Calculated properties

Within DFT-r2SCAN, Pd₂CuGa₈ (space group C2/m) is found to have a formation energy relative to the convex hull of 59 meV per atom, a cohesive energy (E_coh) of 3.39 eV atom⁻¹, a density of states at the Fermi level of 0.23 per eV per atom, a bare linear specific-heat coefficient γb of 6.1 mJ/(mol K²) and a theoretical density of 7.41 g/cc.
Within r2SCAN+rVV10, AgCuSb₂Se₄ (space group C2) is found to have a formation energy relative to the convex hull of 45 meV per atom, a cohesive energy (E_coh) of 3.16 eV atom⁻¹, a density of states at the Fermi level of 0.017 per eV per atom, a bare linear specific-heat coefficient γb of 0.32 mJ/(mol K²), a theoretical density of 6.19 g/cc and a DFT+SOC formation energy of -0.188 eV atom⁻¹.